Li₃BaHg₂ (P6/mmm) by r2SCAN, from the optical spectrum -> plasma energy of the free electrons 4.42 eV
Li₂CuGe₂ (I4₁/amd) by DFT (PBEsol) -> resistivity at 300 K of a square wire 8 nm wide 28.3 μΩ cm
Lu2MnS4 (Fd-3m), neutral Lu vacancy, 28-atom cell by DFT (PBEsol) -> net spin moment of the cell 17 μB, largest spin moment on one atom 4.057 μB
CoRhZn₂ (Fm3̄m) by DFT (PBEsol) -> formation energy -0.16 eV/atom
InP, pressurized to 3 GPa by DFT (PBEsol) -> computed smallest direct gap 0.784 eV [measured: InP (sphalerite, F-43m) at ambient pressure: band gap 1.35 eV (at Γ)]
Mo, [110], [001] shear strain component = +2.25% by DFT (PBEsol) -> mean distance to the nearest neighbour 2.682 Å, shortest distance from Mo to its first shell of neighbours 2.682 Å, longest distance from Mo to its first shell of neighbours 2.740 Å
Ta₂VN₃ (P6̄m2) by PET-MAD-S 1.6 (machine-learned potential) -> volume 10.1 Å³/atom
KInP₂ (P2₁) by r2SCAN+rVV10 -> density 3.22 g/cm³, cohesive energy 3.13 eV/atom
K2CrRhF6 (Fm-3m) by r2SCAN+U -> density 3.88 g/cm³, energy above competing phases 170 meV/atom
In3Se2S (Cm), sheet, 1 layer by PBE+D3(BJ) -> cleavage energy 0.30 J/m2
PbAu2O2 (C2/c) by r2SCAN+rVV10 -> formation energy -0.55 eV/atom
AlB2-type YB₂ (P6/mmm), ε_[112̄0] = -1%, uniaxial by r2SCAN meta-GGA (remark: without LO-TO splitting) -> highest zone-center phonon 635 cm-1